- Sc₄GaGeC₂ (space group P6̄m2, hexagonal): r²SCAN energy above hull 53 meV/atom, cohesive energy 5.45 eV/atom, states at Fermi level 0.23 per eV per atom, unenhanced Sommerfeld coefficient 4.32 mJ/(mol K²), density 4.24 g/cm³
- Sc₂Mn₂Al (space group Immm, orthorhombic): PBEsol+DMFT electronic heat capacity coefficient γ 19.955 mJ/(mol K²)
- monoclinic HfF₄: r²SCAN vibrational entropy (50 K) 6.5 J/(mol K), vibrational entropy (100 K) 27.0 J/(mol K), vibrational entropy (200 K) 72.5 J/(mol K), vibrational entropy (298 K) 110.5 J/(mol K), vibrational entropy (600 K) 188.5 J/(mol K), vibrational entropy (1000 K) 250.5 J/(mol K); vs experiment: standard entropy 27 cal/(mol K) (monoclinic, 298 K)
- Sr₃MgGe₂ (space group Ibam, orthorhombic): r²SCAN vibrational entropy (50 K) 37.2 J/(mol K), vibrational entropy (100 K) 100.8 J/(mol K), vibrational entropy (200 K) 189.6 J/(mol K), vibrational entropy (298 K) 246.0 J/(mol K), vibrational entropy (600 K) 349.2 J/(mol K), vibrational entropy (1000 K) 424.8 J/(mol K)
- Zn₄(P₂S₆)₃ (space group C2/m, monoclinic): r2SCAN+rVV10 isochoric heat capacity (50 K) 157 J/(mol K), isochoric heat capacity (100 K) 316 J/(mol K), isochoric heat capacity (200 K) 501 J/(mol K), isochoric heat capacity (298 K) 588 J/(mol K), isochoric heat capacity (600 K) 666 J/(mol K), isochoric heat capacity (1000 K) 686 J/(mol K)
- Mg3In (space group I4/mmm): r²SCAN energy above hull 15 meV/atom, cohesive energy 1.98 eV/atom, states at Fermi level 0.37 per eV per atom, unenhanced Sommerfeld coefficient 3.48 mJ/(mol K²), density 3.48 g/cm³
- VRuCoPd (space group Pmmm, orthorhombic): PBEsol+DMFT electronic heat capacity coefficient γ 13.324 mJ/(mol K²)
- half-Heusler GdPdBi: r2SCAN+rVV10 vibrational entropy (50 K) 19.8 J/(mol K), vibrational entropy (100 K) 54.9 J/(mol K), vibrational entropy (200 K) 101.4 J/(mol K), vibrational entropy (298 K) 130.2 J/(mol K), vibrational entropy (600 K) 181.8 J/(mol K), vibrational entropy (1000 K) 219.9 J/(mol K)
- Sc₃Ni₆Ge₂ (space group Im3̄m, cubic): r²SCAN energy above hull 20 meV/atom, cohesive energy 4.94 eV/atom, states at Fermi level 0.53 per eV per atom, unenhanced Sommerfeld coefficient 13.6 mJ/(mol K²), density 6.82 g/cm³
- Cu₁₀Sn₃ co-doped with Pd (2 of 20 Cu sites) and Al (1 of 6 Sn sites): r²SCAN volume change on forming from the elements -7.35 %, heat of formation -0.0944 eV/atom, energy above competing phases 0.037 eV/atom
- YCu2Si2 (space group I4/mmm): PBEsol lowest optical phonon at the zone centre (negative if imaginary) 120.2 cm⁻¹, mean linear thermal expansion coefficient at 300 K 11.01 10⁻⁶/K, mean Grüneisen parameter at 300 K 1.715, heat capacity at constant pressure at 300 K 114.55 J/(mol K), entropy at 298.15 K 139.35 J/(mol K)
- amorphous C48H27B25 at 2.007 g/cm³: r2SCAN+rVV10 (remark: a learned potential made the glass) vibrational entropy at 300 K 0.713 k_B per atom, zero-point energy 187 meV/atom